DFT results

At the HSE06 level, KCe2Br7 (Cmmm) shows a sizes of the largest moments within atomic spheres (Ce) of 0.99 μB.

At the r2SCAN level, monoclinic Ni7Ge3 (C2/m) shows a unscreened plasma energy of free electrons of 3.83 eV, a least unscreened plasma energy over polarisations of 2.98 eV, a lowest plasmon of 18.87 eV, a plasmonic quality −ε1/ε2 at 633 nm of 0.36, a sunlight absorbed by an opaque piece of 39 % and a daylight through a 10 nm film of 27 %.

At the r2SCAN level, substitutional gold on the platinum site (12-fold site) in tetragonal Ti5Pt3 (P-4m2) (1 of 12 replaced) shows a density of states within about 0.4 eV of the Fermi level of 0.796 states/eV per atom.

According to r²SCAN with spin–orbit coupling, SrAg2GeSe4 (I222) (remark: The undoped crystal's own electrons and holes change the coefficient by 10 μV/K or more up to 10¹⁹ per cm³ at 600 K and up to 10¹⁹ at 900 K, and the second set's often at heavier doping and lower temperature too. Those values hang on the gap, and on giving electrons and holes the same relaxation time. r2SCAN usually makes a gap too narrow. HSE06 gives these bands a gap of 0.73 eV) has a undoped conductivity over relaxation time (300 K) of 0.0057 ×10¹⁸ per Ω m s, a undoped conductivity over relaxation time (600 K) of 0.23 ×10¹⁸ per Ω m s and a undoped conductivity over relaxation time (900 K) of 0.98 ×10¹⁸ per Ω m s.

According to r²SCAN with spin–orbit coupling, orthorhombic YW2Fe10 (Immm) has a magnetic anisotropy constant of 0.54 MJ/m³, a magnetic anisotropy energy of 0.059 meV per magnetic atom, a magnetic anisotropy field of 0.88 T, a magnetic hardness parameter of 0.54, a bound on the energy product of 461 kJ/m³ and a spin magnetisation of 1.52 T.

According to r2SCAN, tetragonal Pt12Zn3Ge (P4/mmm) has a states at the Fermi level per eV per atom of its element (Pt 5d) of 0.88, a states at the Fermi level per eV per atom of its element (Zn 3d) of 0.017, a states at the Fermi level per eV per atom of its element (Ge 4s) of 0.093 and a states at the Fermi level per eV per atom of its element (Ge 4p) of 0.17.

At the r2SCAN level, Mg5ZnIn8 (I-4) shows a permittivity at 633 nm (ε1) of -33 and a permittivity at 633 nm (ε2) of 24.

According to r2SCAN, monoclinic KNbO(P2O7) (P2_1/c) has a formation energy of -2.6 eV/atom.

According to WC, PdNi2AuIn2 (Cmmm) has a density of states within about 0.2 eV of the Fermi level of 0.634 states/eV per atom.

According to r²SCAN+rVV10, trigonal LiMn3Se2S4 (P-3m1) has a states at the Fermi level of 0.33 per eV per atom.

At the r2SCAN level, Ag8In2Sn (C2/m) shows a width of hyperbolic range of 0.00 eV and a mean interband ε2 from 800 to 2500 nm of 36.

According to vdW-DF-cx, monoclinic ordered BeZn0.5Cd0.5Te2 (Pm) (remark: doubtful) has a hole mass (harmonic mean over directions) of 0.308 m_e.

According to r2SCAN, tetragonal PdAgZn2 (P4/mmm) has a field gradient Vzz (Zn) of 0.16 ×10²¹ V/m², a field gradient's asymmetry (Zn) of 0.00, a quadrupole coupling size (Zn) of 0.474 MHz and a highest NQR line (Zn) of 0.142 MHz.

According to r²SCAN with HSE06 band edges, V2C on AlSb(001) (remark: this method failed its lab check) has an electron barrier of 0.99 eV and a hole barrier of 0.58 eV.

According to r2SCAN, Hf3TiIr12 (P4/mmm) has a states at the Fermi level of 0.67 per eV per atom.

At the r2SCAN level, tetragonal TiIr4Zn3 (I4/mmm) shows a plasma frequency of 5.52 eV, a rms Fermi velocity of 7.04 ×10⁵ m/s, a resistivity times mean free path of 11.6 ×10⁻¹⁶ Ω m², a lowest plasma frequency of 5.35 eV, a highest plasma frequency of 5.60 eV and a resistivity times mean free path along best axis of 11.4 ×10⁻¹⁶ Ω m².

According to r2SCAN, rhombohedral Na6PuO6 (R-3) has a formation energy of -2.1 eV/atom.

At the r²SCAN+rVV10 with HSE06 band edges level, substitutional phosphorus on the silicon site in triclinic Tl2SiS3 (P-1) shows a zero phonon line (electron capture at charge 0) of 1.64 eV, a relaxation energy (electron capture at charge 0) of 1.21 eV, a mean phonon energy (electron capture at charge 0) of 18 meV, a lower bound on the Huang Rhys factor (electron capture at charge 0) of 66.6 and a classical barrier to nonradiative capture (electron capture at charge 0) of 0.04 eV.

According to r²SCAN+rVV10, orthorhombic ordered Sr0.5Ca0.5Fe2Ge2 (Cmmm) has a volume of 18 Å³/atom.

At the r2SCAN level, tetragonal GdMn4Al8 (I4/mmm) shows a volume of 16 Å³/atom.

According to r²SCAN+rVV10, rhombohedral AgSn2Bi (R-3m) has a states at Fermi level with spin-orbit coupling of 0.46 per eV per atom.

At the r²SCAN+U level, cubic barium iron niobate (Ba2FeNbO6) (Fm-3m) shows a highest mode slope of 6.5 cm-1/GPa, a highest mode Gruneisen parameter of 1.40, a least Gruneisen parameter of modes from 50 cm-1 of 0.54 and a bulk modulus of 165 GPa.

At the r²SCAN+U level, La2BiNiO6 (P21/c) shows a quadrupole coupling size (Bi) of 58.4 MHz, a highest NQR line (Bi) of 9.03 MHz, a field gradient Vzz (Ni) of -0.74 ×10²¹ V/m², a field gradient's asymmetry (Ni) of 0.65, a quadrupole coupling size (Ni) of 2.88 MHz and a highest NQR line (Ni) of 1.54 MHz.

At the r2SCAN level, tetragonal ordered Fe2Sb0.25As0.75 (I4mm) shows a density of states within about 0.4 eV of the Fermi level of 0.521 states/eV per atom, a spin polarisation near the Fermi level of -30.99 %, a highest zone-centre vibration of the computed cell of 307.9 cm⁻¹, a largest spin moment on one atom of 3.026 μB and an energy of mixing from Fe2As and Fe2Sb in the P4/nmm structure of 23.72 meV/atom.

According to r²SCAN with HSE06 band edges, antisite vanadium on the magnesium sublattice in brannerite-type magnesium metavanadate (C2/m) has a zero phonon line (electron capture at charge +2) of 2.13 eV, a relaxation energy (electron capture at charge +2) of 0.44 eV, a mean phonon energy (electron capture at charge +2) of 78 meV, a lower bound on the Huang Rhys factor (electron capture at charge +2) of 5.6, a classical barrier to nonradiative capture (electron capture at charge +2) of 1.62 eV and an emission peak if radiative (electron capture at charge +2) of 1.69 eV.

At the r2SCAN level, orthorhombic Sr2GdCu2GaO7 (Ima2) shows an energy above hull of 0.0 meV/atom, a cohesive energy of 5.28 eV/atom and a density of 6.28 g/cm³.

According to r²SCAN+rVV10 shifted to the HSE06 gap, ZrS3 (Cmcm) has a calculated onset above band gap of 0.57 eV, an onset of direct absorption at 10 per μm of 2.66 eV, a direct absorption at 589 nm of 0.36 per μm and an efficiency of an ideal solar cell 0.5 μm thick by direct absorption of 14.5 %.

At the r2SCAN level, tetragonal LaNiRhGe2 (P4/nmm) shows a volume of 18 Å³/atom.

At the r²SCAN with spin–orbit coupling level, holes in Ag2CdGeTeSe3 (Cm) (remark: The undoped crystal's own electrons and holes change the coefficient by 10 μV/K or more up to 10¹⁸ per cm³ at 300 K, up to 10¹⁹ at 600 K and up to 10²⁰ at 900 K, and the second set's often at heavier doping and lower temperature too. Those values, of which some even have their sign reversed, hang on the gap, and on giving electrons and holes the same relaxation time. r2SCAN usually makes a gap too narrow. HSE06 gives these bands a gap of 0.65 eV) shows a highest power factor over relaxation time (with a coefficient of at least 100 microvolt per K, 300 K) of 12 ×10¹⁰ W/(m K² s).

According to r2SCAN, MnCoPtGa (F-43m) has a reflectance (450 nm) of 45 %, a reflectance (550 nm) of 49 %, a reflectance (633 nm) of 39 % and a reflectance (650 nm) of 38 %.

According to r²SCAN+rVV10, Ag2CdSiTe3Se (Cm) has a highest phonon frequency of 391 cm-1, a highest longitudinal phonon frequency at gamma of 390 cm-1, a mean phonon frequency of 130 cm-1, a Debye temperature of the mean phonon frequency of 250 K, a widest phonon gap of 158 cm-1 and a zero point energy of 24.2 meV/atom.

At the r²SCAN and r²SCAN+rVV10 level, monoclinic BaAg2GeSe2S2 (C2) shows a highest polar longitudinal frequency of 405 cm-1.